DFT results

GAM run on Al5AsSb4 (No. 160) finished: volume of the conventional unit cell (hexagonal axes) = 884.8 Å³, number of formula units Z = 3
PBE+D3(BJ) run on TaNbWS6 (No. 8) finished: volume of the conventional unit cell = 326.4 Å³, number of atoms in the cell = 18
r2SCAN+rVV10 run on Ag3AlP2 (Cmce) finished: volume of the conventional unit cell (48 atoms) = 872.6 Å³
SevenNet-0 (machine-learned potential) run on Cd6Rh2Pt (No. 164) finished: volume of the conventional unit cell = 167.3 Å³, number of formula units Z = 1, volume per atom = 18.59 Å³
r²SCAN run on Ba4CuAgAu8Sb6 (No. 121) finished: volume of the conventional unit cell (40 atoms) = 1024 Å³
GGA-PBEsol run on InBPSb (No. 47) finished: volume of the conventional unit cell (Z = 1) = 76.28 Å³
r2SCAN+rVV10 run on BiScAl2O6 (I-42m) finished: volume of the conventional unit cell (20 atoms) = 199.6 Å³
vdW-DF-cx run on wurtzite InP (P63mc) finished: volume of the conventional unit cell = 104.7 Å³, number of formula units Z = 2
r2SCAN+rVV10 run on NaZn2InTe4 (No. 82) finished: volume of the conventional unit cell (Z = 2) = 516.5 Å³
PET-MAD-S 1.6 (machine-learned potential) run on Cs2SH2Br4 (No. 139) finished: volume of the conventional unit cell = 588.4 Å³, number of formula units Z = 2
HISS run on Pb3BeSSe3 (No. 8) finished: volume of the conventional unit cell = 440.8 Å³, number of atoms in the cell = 16
r²SCAN run on TaTiCo5Ru (No. 25) finished: volume of the conventional unit cell (8 atoms) = 95.97 Å³
vdW-DF-C09 run on CuTaO3 (No. 167) finished: volume of the conventional unit cell (hexagonal axes, Z = 6) = 330.3 Å³, volume per atom = 11.01 Å³
r2SCAN+rVV10 run on YBiO (No. 129) finished: volume of the conventional unit cell (6 atoms) = 127.9 Å³, volume per atom = 21.32 Å³
PET-OMat-S (machine-learned potential) run on vanadyl molybdate (No. 107) finished: volume of the conventional unit cell (Z = 2) = 239.8 Å³
r2SCAN+rVV10 run on AuAlO2 (No. 122) finished: volume of the conventional unit cell (Z = 4) = 204.2 Å³
r²SCAN run on CaBiSe2F (No. 129) finished: volume of the conventional unit cell (Z = 2) = 239.2 Å³
r2SCAN+rVV10 run on CsPuCl4 (No. 14) finished: volume of the conventional unit cell = 399.7 Å³, number of atoms in the cell = 12, volume per atom = 33.31 Å³
GGA-PBEsol run on CeSb5 (No. 12) finished: volume of the conventional unit cell (Z = 2) = 315.0 Å³
MACE-MPA-0 (machine-learned potential) run on LuMoO4 (I41/amd) finished: volume of the conventional unit cell (Z = 4) = 341.7 Å³
rVV10 run on C2HgN2S2 (No. 14) finished: volume of the conventional unit cell = 271.5 Å³, number of atoms in the cell = 14, volume per atom = 19.39 Å³
GGA-PBEsol run on MnFe3Co4 (No. 8) finished: volume of the conventional unit cell = 175.0 Å³, number of atoms in the cell = 16
SevenNet-l3i5 (machine-learned potential) run on Fe2Pt3Co7 (No. 12) finished: volume of the conventional unit cell (Z = 2) = 293.8 Å³
GGA-PBEsol run on K2NiF4 (I4/mmm) finished: volume of the conventional unit cell (14 atoms) = 205.7 Å³
r²SCAN run on W3CoB (No. 63) finished: volume of the conventional unit cell (20 atoms) = 262.8 Å³
GGA-PBE run on ordered In0.5Al0.5Bi (No. 47) finished: volume of the conventional unit cell (4 atoms) = 114.2 Å³, volume per atom = 28.54 Å³
r2SCAN+U run on FeZrO4 (No. 2) finished: volume of the conventional unit cell = 538.6 Å³, number of formula units Z = 8, volume per atom = 11.22 Å³
r²SCAN run on Er2Co2Tl (No. 65) finished: volume of the conventional unit cell (Z = 2) = 204.3 Å³
r2SCAN+rVV10 run on CuInTe2 (I-42d) finished: volume of the conventional unit cell = 477.0 Å³, number of atoms in the cell = 16, volume per atom = 29.81 Å³
r²SCAN run on Tl4Nb4O13 (R3m) finished: volume of the conventional unit cell (hexagonal axes, Z = 3) = 905.3 Å³
GGA-PBEsol run on La2PtO2 (No. 139) finished: volume of the conventional unit cell = 192.7 Å³, number of atoms in the cell = 10
GGA-PBEsol run on Ba2Cu3Se2O2 (No. 139) finished: volume of the conventional unit cell (Z = 2) = 320.3 Å³